According to optB86b-vdW, UFe₂P₂ (P4/nmm) (biaxially strained by +0.5% in the (001) plane) has a density of states within about 0.2 eV of the Fermi energy of 0.969 states/eV per atom, a spin polarization around the Fermi energy of 45.57 % and a maximum local spin moment of 0.405 Bohr magnetons.
According to r2SCAN+SOC, NiAg₃ (Pm3̄m) (remark: doubtful) has a density of states within about 0.2 eV of the Fermi energy of 0.469 states/eV per atom.
According to r²SCAN, a (1 0 0) slab of CrAs₂ (C2/m) (slab thickness = 7.6 Å) has a density of states within about 0.2 eV of the Fermi energy of 0.580 states/eV per atom, a spin polarization around the Fermi energy of 14.68 % and a maximum local spin moment of 2.608 Bohr magnetons.
At the PBEsol level, PbSnSe₃ (Amm2) (remark: doubtful: the cells may differ in a second way, such as a distortion that only some of them made, so their differences needn't come from the stated change) shows a density of states within about 0.2 eV of the Fermi energy of 0.271 states/eV per atom.